Simulation summary

| Compound | Space group | Case | experiment | Functional | Mean lattice thermal conductivity in r2SCAN at 300 K [W/(m K)] | Lattice thermal conductivity in its worst direction at 300 K by the Boltzmann equation in r2SCAN [W/(m K)] | Ratio of the best direction's lattice thermal conductivity to the worst's at 300 K by the Boltzmann equation in r2SCAN | Mean width of the phonons, as a share of their frequency, at 300 K by the Boltzmann equation in r2SCAN [%] | Share of the lattice thermal conductivity that is tunnelling between modes at 300 K by the Boltzmann equation in r2SCAN [%] |
|---|---|---|---|---|---|---|---|---|---|
| Cd2SnSiP4 | I-4 | temperature: 300 | - | Boltzmann equation in r²SCAN | 12.06 | 10.99 | 1.15 | 1.00 | 0.47 |
| tetragonal MgAl4SiP6 | P-421m | temperature: 300 | - | Boltzmann equation in r²SCAN | 44.5 | 39.30 | 1.20 | 0.35 | 1.00 |
| CuAu-type copper indium disulfide | - | temperature: 300 | CuInS2 (chalcopyrite, I-42d): thermal conductivity 0.037 W/(cm K) | Boltzmann equation in r²SCAN | 9.58 | 8.62 | 1.17 | 1.79 | 0.67 |